First-principles data

crystal, symmetry, functional, result
PtRu2W, No. 38, r2SCAN, cell volume (16 atoms) 233.5 Å³
Ga3Ra2BaSi3H3, No. 146, rMS-RPBEl, "cell volume (hexagonal axes, 36 atoms) 791.9 Å³"